First-principles data

Ba8Pd4Te3S (C2/m); HSE06 hybrid DFT; mixing enthalpy with respect to Imma Ba2PdS and Imma Ba2PdTe: 21.19 meV per atom